First-principles data

We ran PBEsol on CdTiSO6 (P-31c) and found that its average volume per atom is 11 Å³/atom.
We ran r2SCAN on Dy₅Ni₂Sb (I4/mcm, No. 140) and found that its mean phonon frequency ⟨ω⟩ for Dy atoms is 84 cm^-1, its mean phonon frequency ⟨ω⟩ for Ni atoms is 124 cm^-1 and its mean phonon frequency ⟨ω⟩ for Sb atoms is 109 cm^-1.
We ran r2SCAN on spinel Al₂MgS₄ and found that its density ρ is 2.60 g/cm3, its energy relative to competing phases is 19 meV per atom and its cohesive energy Ec is 4.34 eV per atom.
When LaRu₂Sb₂ (P4/nmm, No. 129) is calculated with r2SCAN, the plasma frequency is 3.54 eV, the root-mean-square Fermi velocity is 4.09 ×10⁵ m/s, the ρ·λ is 17.3 ×10⁻¹⁶ Ω m², the minimum plasma frequency is 1.81 eV, the largest intraband plasma frequency is 4.15 eV and the best-axis ρλ is 13.0 ×10⁻¹⁶ Ω m².
We ran r2SCAN on La₂Ni₂Zn (C2/c, No. 15) and found that its free-carrier plasma energy without interband screening is 2.75 eV, its smallest principal value of unscreened ħω_p is 2.41 eV, its lowest bulk plasmon energy is 12.06 eV, its negative of the ratio of the real to the imaginary part of the permittivity at 633 nm is 0.13, its opaque-surface solar absorptance α_sol is 38 % and its VLT (10 nm film) is 21 %.
We ran r2SCAN on Sc2PtCuAl4 (Amm2) and found that its rigidity modulus is 71.8 GPa, its elastic modulus (E) is 178 GPa, its Poisson's coefficient ν is 0.24, its density ρ is 5.65 g/cm3, its bulk modulus is 115 GPa and its elastic anisotropy (universal index) is 0.61.
We ran r2SCAN+U on Mo₂NaO₁₃P₃ (P2₁/c, No. 14) and found that its ratio of bulk modulus to shear modulus is 1.61, its P-wave velocity VP is 5.54 km s⁻¹, its transverse acoustic velocity is 3.23 km s⁻¹, its average sound velocity is 3.58 km s⁻¹, its Debye temperature is 452 K and its lower limit of lattice thermal conductivity is 1.2 W/mK.
We ran r2SCAN+U on Fe₃MgO₁₂Sr₄ (Im3̄m, No. 229) and found that its m(Fe) is 3.07 Bohr magnetons.
We ran r2SCAN and r2SCAN+rVV10 on MgZnSe2 (R3m) and found that its n (E ⊥ c) is 2.308 and its refractive index for polarisation parallel to the c-axis is 2.265.
When InGeTaS5 (P-1) is calculated with r2SCAN, the C44 is 17.3 GPa, the C55 is 16.6 GPa, the C66 is 11.0 GPa, the C14 is -2.9 GPa, the C15 is -5.2 GPa and the C16 is 1.2 GPa.
We ran r2SCAN on B₂In₅Pt₆ (P6̄2m, No. 189) and found that its dip position in the reflection spectrum is 630 nm and its minimum reflectance of the dip is 48 %.
When Al₅N₂P₃ (R3m, No. 160) (in the Ga₅N₂P₃ lattice) is calculated with mTASK, the calculated Eg is 1.4 eV.
When Nb3Co8Pt (P3m1) is calculated with r2SCAN, the formation energy per atom is -0.2 eV per atom.
Experiment gives Al2O3 (C2/m) a band gap of 7.4 eV (θ). When theta-Al2O3 (C2/m) is calculated with HSE06, the calculated Eg is 6.6 eV.
We ran r2SCAN on Ir₅Sc₄Zn (P4/mmm, No. 123) and found that its Sc 3d electron count per atom (filled states) is 1.9, its band center ε_3d − EF of occupied Sc states is -2.72 eV, its Ir 5d electron count per atom (filled states) is 8.1, its band center ε_5d − EF of occupied Ir states is -2.76 eV, its Zn 3d electron count per atom (filled states) is 10 and its band center ε_3d − EF of occupied Zn states is -7.10 eV.
When a LaAlO₃(110) (Pm3̄m)/GdScO₃(100) (Pnma) junction is calculated with r2SCAN+rVV10 with HSE06 band edges (remark: 4f levels left out), the valence band offset Ev(film) − Ev(substrate) is 0.0474 eV and the conduction band offset Ec(film) − Ec(substrate) is -1.37 eV.
We ran PBEsol on Ga₆PSb₅ (Pmmm, No. 47) and found that its density ρ is 6.856 g/cm3, its average distance from each atom to its closest neighbor is 2.940 Å, its cell parameter a is 3.190 Å, its cell length b is 7.269 Å, its unit-cell parameter c is 11.05 Å and its average distance from the Ga site to its first coordination shell is 3.126 Å.
When WRe3C2 (P-6m2) is calculated with r2SCAN, the root-mean-square band velocity at EF is 5.54 10⁵ m/s, the Drude plasma frequency for E ∥ a is 4.26 eV, the unscreened plasma frequency along b is 4.26 eV and the ωp (E ∥ c) is 3.39 eV.
When Se₃Y₂ (C2/m, No. 12) is calculated with r2SCAN + SOC, the 900 K conductivity-to-relaxation-time ratio (undoped) is 0.00089 ×10¹⁸ per Ω m s.
We ran r2SCAN+rVV10 on Al(100) (Fm3̄m) on Al₂O₃(100) (C2/m) and found that its minimum interfacial distance is 2.98 Å and its interface dipole Δ is 0.78 eV.
When Cu on Mg's site in MgTe (F-43m) is calculated with r2SCAN+rVV10 with HSE06 band edges, the zero-phonon energy for electron capture at a centre of charge 0 is 2.24 eV, the relaxation energy for electron capture in charge state 0 is 0.23 eV, the average vibrational quantum for electron capture by a centre of charge 0 is 30 meV, the lower bound on the Huang–Rhys factor S for electron capture in charge state 0 is 7.5, the classical barrier for nonradiative electron capture in the 0 charge state is 4.52 eV and the photoluminescence peak energy for radiative recombination of a conduction-band electron with the defect in charge state 0 is 2.02 eV.
When Bi13O20 (I23) is calculated with HSE06, the calculated min. direct gap is 2.27 eV and the calculated electronic band gap Eg with SOC included is 1.49 eV.
We ran r2SCAN+D3(BJ) on MoRu₇ (Fmm2, No. 42) and found that its average volume per atom is 14 Å³/atom.
When calcite-type BInO₃ (R3̄c, No. 167) is calculated with r2SCAN, the specific isochoric heat capacity cv at T = 298 K is 0.455 J/(g K).
We ran HSE06 on CuAu-ordered AlGaN₂ and found that its calculated Eg is 4.2 eV.
When a SnO₂(110) (P4₂/mnm)/InGaO₃(101̄2) (P6₃/mmc) junction is calculated with r2SCAN+rVV10 with HSE06 band edges, the valence band offset Ev(film) − Ev(substrate) is -0.390 eV and the conduction band offset Ec(film) − Ec(substrate) is -0.835 eV.
When Nb₃O₁₄PSr₄ (P1, No. 1) is calculated with HSE06, the calculated min. direct gap is 4.23 eV and the calculated electronic band gap Eg with SOC included is 3.55 eV.
We ran r2SCAN on AgF₃ (P6₁22, No. 178) and found that its C11 is 45.2 GPa, its C12 is 26.5 GPa, its C13 is 33.3 GPa, its C33 is 72.1 GPa and its C44 is 23.1 GPa.
We ran r2SCAN+rVV10 on ZrN(100)/monolayer ZrS₃ (remark: the sheet didn't stay whole) and found that its energy per unit area to separate the interface into unrelaxed slabs is 3.05 J/m2, its vertical separation dz at the interface is 2.64 Å, its contact work function is 2.22 eV and its shift of the vacuum level caused by the 2D overlayer is 2.78 eV.
We ran SOGGA on AuO₃Pr (R3̄c, No. 167) (remark: doubtful: the cell isn't fully relaxed) and found that its formation energy per atom is -1.6 eV per atom.
When interstitial N in CaCuN (P42/mmc) is calculated with r2SCAN with HSE06 band edges (remark: further charges may be stable), the zero-phonon transition energy for hole capture by the q = -1 defect is 0.69 eV, the reorganisation energy λ for hole capture by a centre of charge -1 is 0.13 eV, the luminescence peak if a centre of charge -1 captures a hole radiatively is 0.56 eV and the 300 K emission peak width (FWHM) for capture of a VBM hole by the -1 charge state is 0.19 eV.
We ran HSE06 on InMg₂Nb (P4/mmm, No. 123) and found that its minimum optical phonon frequency ω_min at the Γ point (imaginary modes negative) is 149.2 cm^-1.